First-principles data

compound	symmetry	functional	total magnetic moment [μB/formula unit]
Ga₅Cu₃Sr₂	Ibam	r2SCAN meta-GGA	0.00
AlRhCoTa	F-43m	r2SCAN meta-GGA	2.0